Calculated properties

Compound  Space group  System  Functional  Remark  Result
SrBiFeNbO6  R3  -2.25% (0001) biaxial strain  r2SCAN  -  cell volume per atom 13 A^3/atom
ordered WTe1.5Se0.5  Pm  -  r²SCAN+rVV10  -  vibrational free energy at 50 K 27 meV/atom; vibrational free energy at 100 K 22 meV/atom; vibrational free energy at 200 K 1 meV/atom; vibrational free energy at 298 K -32 meV/atom; vibrational free energy at 600 K -175 meV/atom; vibrational free energy at 1000 K -425 meV/atom
melilite-type Sr2ZnSi2O7  -  substitutional aluminum impurity at the silicon site (Al_Si)  r²SCAN with HSE06 band edges  further charges may be stable  0–0 transition energy for electron capture starting from charge state 0 4.22 eV; reorganisation energy λ for electron capture by a centre of charge 0 1.36 eV; mean phonon energy of the q → q − 1 electron-capture transition with q = 0 53 meV; lower limit of the Huang-Rhys parameter for electron capture at q = 0 25.8; classical barrier for nonradiative electron capture in the 0 charge state 1.49 eV; vertical emission energy for radiative electron capture by the 0 state 2.86 eV
KPbAsF6  P3  -  r²SCAN+rVV10  -  conduction-band effective mass 1.20 mₑ
Sr2Pt2Ga3Sn  Cm  -  r2SCAN  -  cell volume per atom 22 A^3/atom
TiMoN2  P4/mmm  -  r2SCAN  -  Ti 3d contribution to N(E_F) in states per eV per Ti atom 0.61; Mo 4d contribution to N(E_F) in states per eV per Mo atom 0.96; N 2p contribution to N(E_F) in states per eV per N atom 0.13
C12H14O6  C2221  -  r²SCAN+rVV10  -  formation energy -0.4 eV/atom
BaAu4As2  -  (100) thin film, slab thickness of about 12 Å, indexed in the ordered cell, Au atoms nearest the surface replaced with Cu  BEEF-vdW  -  electron work function 4.6 eV
ordered LaSe0.25S0.75  Cmmm  -  r²SCAN+rVV10  -  elastic stiffness constant C44 21.5 GPa; elastic stiffness constant C55 89.3 GPa; elastic stiffness constant C66 22.5 GPa
La2ScGe2  Immm  -  r2SCAN  -  abs(C_Q) for Sc 18.5 MHz; position of the highest-frequency peak in the scandium NQR spectrum 3.93 MHz; electric field gradient V_zz at Ge 12.2 ×10²¹ V/m²; EFG asymmetry (Ge) 0.52; abs(C_Q) for Ge 57.6 MHz; position of the highest-frequency peak in the germanium NQR spectrum 9.39 MHz
In2GaI5  Cm  -  r²SCAN+rVV10  -  shortest Ga–I bond length 2.54 angstrom; shortest In–I bond length 3.14 angstrom
Ca4GaP  P4/mmm  -  PBEsol  -  cell volume per atom 29 A^3/atom
GeI2 on BiITe  -  -  r²SCAN+rVV10  -  E_bind 10.54 meV Å⁻²; d_interlayer 3.723 angstrom
Mg2Ir2Ga3  C2/m  -  r2SCAN  -  bulk modulus K 103 GPa
WTaB  I4/mcm  random solid solution  r2SCAN  The cell didn't keep the structure that is given, since the atoms of one kind of site moved 0.20 Å together, so its values are those of a distorted form  formation energy -0.5 eV/atom
Sc3GaAl3  Imm2  -  r2SCAN  -  net spin moment 0.1 μB per atom
bixbyite Sc2O3  -  sulfur diffusing interstitially, q=+2  HSE06  -  migration barrier in all three dimensions 1.32 eV
TiTa2V3N6  P3m1  in the unit cell of TiTa2Nb3N6  LDA  -  net spin moment 0.0 μB per atom
NiCo2Ge2  P3m1  -  r²SCAN+rVV10  -  cell volume per atom 12 A^3/atom
Na3U2PuS6  C2/m  -  HSE06  -  calculated E_gap 0.4 eV
LaYCu2Ga2  P-3m1  -  r2SCAN  -  abs(C_Q) for Ga 38.3 MHz; position of the highest-frequency peak in the gallium NQR spectrum 19.2 MHz
D03 Fe3Ga  Fm-3m  -  r²SCAN+DMFT at 600 K with a fixed double counting, paramagnetic  -  band gap of the paramagnetic state from DMFT 0.0 eV; largest single-axis instantaneous local moment from dynamical mean-field theory 2.62 μ_B; DMFT long-time local moment along one axis in the paramagnetic state, maximum over sites 2.32 μ_B
SrRu2  Fd-3m  -  r2SCAN  -  net spin moment 0.8 μB per atom
AgCuIn2S4  I-4  -  r²SCAN + SOC  The undoped crystal's own electrons and holes change the coefficient by 10 μV/K or more up to 10¹⁹ per cm³ at 600 K and up to 10¹⁹ at 900 K, and the second set's often at heavier doping and lower temperature too. Those values, of which some even have their sign reversed, hang on the gap, and on giving electrons and holes the same relaxation time. r2SCAN usually makes a gap too narrow. HSE06 gives these bands a gap of 1.26 eV  carrier concentration n = p in the undoped material at 300 K 1.4e+15 cm^-3; carrier concentration n = p in the undoped material at 600 K 3.4e+17 cm^-3; carrier concentration n = p in the undoped material at 900 K 3e+18 cm^-3